| crystal | symmetry | functional | result |
|---|---|---|---|
| SiGe2N4 | Pm, No. 6 | MACE-MPA-0 (machine-learned potential) | unit-cell volume (Z = 2) 167.3 Å³ |
| Sr5Nb4O15 | P-3c1, No. 165 | PBE | unit-cell volume (48 atoms) 654.7 Å³ |
| Ba2ZnV2O8 | P21/c, No. 14 | rVV10 | unit-cell volume (52 atoms) 803.9 Å³; volume per atom 15.46 Å³ |
| Y4IrGa3 | Pmm2 | r2SCAN | unit-cell volume (Z = 1) 185.5 Å³ |
| MgBe2P2 | P-3m1, No. 164 | r2SCAN+rVV10 | unit-cell volume (5 atoms) 71.00 Å³ |
| Y2PdGa | P4/mmm, No. 123 | PET-OMat-S (machine-learned potential) | unit-cell volume 89.53 Å³; number of atoms in the cell 4; volume per atom 22.38 Å³ |
| ZrV4Ru5 | P4/mmm, No. 123 | r2SCAN | unit-cell volume (10 atoms) 142.3 Å³ |
| CsSc2As2 | I4/mmm, No. 139 | r2SCAN+rVV10 | unit-cell volume 317.4 Å³; number of atoms in the cell 10; volume per atom 31.74 Å³ |
| ZnY2GeN4 | I-42m, No. 121 | r2SCAN | unit-cell volume (16 atoms) 236.1 Å³ |
| YCuO3 | Pm-3m, No. 221 | PBEsol | unit-cell volume 52.11 Å³; number of formula units Z 1; volume per atom 10.42 Å³ |
| manganese(II) niobate | P42/mnm, No. 136 | r2SCAN+U | unit-cell volume 212.4 Å³; number of atoms in the cell 18 |
| Ti2Zn2In | P4/m, No. 83 | r2SCAN | unit-cell volume (Z = 2) 166.7 Å³; volume per atom 16.67 Å³ |
| tetragonal zirconium(II) hydride | - | LDA | unit-cell volume (6 atoms) 52.65 Å³ |
| YPtCrO5 | P21/c | r2SCAN+U | unit-cell volume 362.6 Å³; number of formula units Z 4 |
| HfAs2S2 | R-3m | r2SCAN+rVV10 | unit-cell volume (hexagonal axes, 15 atoms) 349.9 Å³; volume per atom 23.33 Å³ |
| Sc2NbZn | P4/mmm, No. 123 | r2SCAN | unit-cell volume 78.08 Å³; number of formula units Z 1 |
| Au3NbSe4 | P-43m, No. 215 | SCAN | unit-cell volume 211.8 Å³; number of formula units Z 1; volume per atom 26.47 Å³ |
| Ti2PdNiSi4 | Pm, No. 6 | r2SCAN | unit-cell volume (Z = 1) 112.4 Å³ |
| Ta2CSn | R-3m | HSE06 | unit-cell volume (hexagonal axes) 189.1 Å³; number of atoms in the cell 12 |
| alpha-manganese(II) molybdate | - | rVV10 | unit-cell volume (Z = 8) 685.0 Å³ |
| NaLi2Ca6N3Se3 | C2/m | r2SCAN | unit-cell volume 573.4 Å³; number of formula units Z 2 |
| Ge2SnS2Te | P3m1, No. 156 | PBEsol | unit-cell volume 137.1 Å³; number of atoms in the cell 6 |
| trititanium aluminide | Pmmn, No. 59 | PET-OMat-S (machine-learned potential) | unit-cell volume 134.2 Å³; number of formula units Z 2; volume per atom 16.78 Å³ |
| In2AlAs2Sb | I-4m2 | PBEsol | unit-cell volume 338.9 Å³; number of formula units Z 2 |